Simulation summary

PET-OMat-S (machine-learned potential) predicts that Ta5VC6 (P-3m1) has a unit cell volume of 130.6 Å³ and a number of atoms in the cell of 12.

DFT (LDA) gives ZrTaN2 (P-62m, hexagonal) a volume of the unit cell (12 atoms) of 133.6 Å³ and a volume per atom of 11.13 Å³.

B1WC gives cadmium orthogermanate (Cd2GeO4) (I-42m, tetragonal) a unit cell volume (Z = 2) of 224.9 Å³ and a volume per atom of 16.06 Å³.

DFT-PBEsol predicts that Si4Ge3Sn (Pm, monoclinic) has a cell volume of 181.3 Å³ and a number of formula units Z of 1.

DFT-r2SCAN gives Ga2RhMg3 (Immm, orthorhombic) a cell volume of 214.2 Å³ and a number of atoms in the cell of 12.

DFT-PBE gives InBAl2N4 (P3m1, trigonal) a unit-cell volume (8 atoms) of 86.20 Å³ and a volume per atom of 10.78 Å³.

PBEsol+D3(BJ) gives Nowotny–Juza lithium zinc phosphide a cell volume (12 atoms) of 176.0 Å³.

TM predicts that Ac4N2O3 (C2/m, monoclinic) has a unit-cell volume of 384.8 Å³ and a number of atoms in the cell of 18.

r2SCAN+U gives Mn2Cs4F11 (I4mm, tetragonal) a cell volume (Z = 2) of 710.6 Å³.

r2SCAN+rVV10 predicts that AuBa6N3 (P21/m, monoclinic) has a volume of the unit cell of 628.4 Å³ and a number of atoms in the cell of 20.

DFT-HSE06 predicts that InAlS2 (R-3m, rhombohedral) has a unit-cell volume (hexagonal axes) of 244.7 Å³ and a number of formula units Z of 3.

DFT-r2SCAN gives NaAg3Ru2S6O24 (C2/m, monoclinic) a conventional cell volume of 933.1 Å³, a number of atoms in the cell of 72 and a volume per atom of 12.96 Å³.

PET-OMat-S (machine-learned potential) gives cubic perovskite calcium titanium oxide a volume of the conventional unit cell (Z = 1) of 58.78 Å³ and a volume per atom of 11.76 Å³.

DFT-PBEsol predicts that WTiN2 (P3m1, trigonal) has a cell volume of 46.56 Å³ and a number of atoms in the cell of 4.

DFT-PBEsol predicts that NiCo8 (I4/mmm, tetragonal) has a unit cell volume of 187.3 Å³, a number of atoms in the cell of 18 and a volume per atom of 10.41 Å³.

r2SCAN+rVV10 predicts that thallous carbonate (Tl2CO3) (C2/m, monoclinic) has a unit-cell volume of 409.7 Å³ and a number of atoms in the cell of 24.

DFT-HSE06 gives CdRbCl2Br (P4/mmm, tetragonal) a cell volume (5 atoms) of 152.5 Å³ and a volume per atom of 30.50 Å³.

DFT-PBEsol gives Rb2TeO2F4 (I4/m, tetragonal) a cell volume V of 330.3 Å³ and a number of formula units Z of 2.

r2SCAN+D4 predicts that triberyllium diphosphide (Be3P2) (P63/mmc, hexagonal) has a cell volume V of 135.1 Å³, a number of formula units Z of 2 and a volume per atom of 13.51 Å³.

DFT-PBEsol predicts that Bi3Ir2NiZr3 (Imm2, orthorhombic) has a cell volume V of 384.5 Å³ and a number of formula units Z of 2.

HSE06+D3 predicts that GeH3Cl (Cmc21) has a cell volume (Z = 4) of 339.9 Å³.

DFT-PBEsol gives silver aluminium telluride (AgAlTe2) (P3m1, trigonal) a cell volume V (4 atoms) of 104.6 Å³ and a volume per atom of 26.14 Å³.

DFT-HSE06 predicts that Ti2PbCaO6 (Pmc21, orthorhombic) has a unit cell volume (20 atoms) of 236.8 Å³.

DFT-r2SCAN gives AuLaCa (I4mm, tetragonal) a conventional cell volume (Z = 2) of 186.4 Å³.